tetragonal YRuGe [I4/mmm, tetragonal]
functional: r2SCAN
ρλ along the worst axis: 62.3 ×10⁻¹⁶ Ω m²